{"compound": "largely disordered Lu₃Nb on a-HfO₂, with 7 O/nm² at the interface", "method": "r2SCAN", "remark": "a learned potential made the glass", "vacuum work function of the separated metal slab [eV]": 3.365}
{"compound": "BeNi on a-Al₂O₃", "method": "r2SCAN", "remark": "a learned potential made the glass", "vacuum work function of the separated metal slab [eV]": 4.277, "work of separation with slabs frozen at the interface geometry [J m-2]": 2.209}
{"compound": "crystalline HfWN₂ on a-Al₂O₃, with 2 O/nm² at the interface", "method": "r2SCAN", "remark": "a learned potential made the glass", "vacuum work function of the separated metal slab [eV]": 4.818, "work of separation with slabs frozen at the interface geometry [J m-2]": 3.799}